First-principles data

nickel monosilicide (011) (MnP structure) with a copper (001) overlayer / r2SCAN+rVV10 / work of interfacial separation per unit area: 3.06 J m⁻² / W$_{ad}$ (capped at 2γ_metal): 3.06 J m⁻² / contact angle: 59 degrees / equilibrium interface separation d$_{eq}$: 1.62 Å
CsCl-type YbIn (110) on tantalum nitride (11$\bar{2}$0) [P$\bar{6}$m2] / r2SCAN+rVV10 / interface separation energy: 3.17 J m⁻² / shortest interatomic distance across the interface: 2.26 Å / work function difference (YbIn minus TaN): -1.17 eV
tetragonal copper indium sulfide (110) on monoclinic zirconium triselenide (001) / r2SCAN+rVV10 / interface separation energy: 0.381 J m⁻² / shortest interatomic distance across the interface: 2.89 Å / interface dipole: 0.0716 eV
Fm-3m LiF(100) on P63/mmc AgCoO2(0001) / r2SCAN+rVV10 / interface separation energy: 0.279 J m⁻² / shortest interatomic distance across the interface: 2.29 Å / interface dipole: -1.77 eV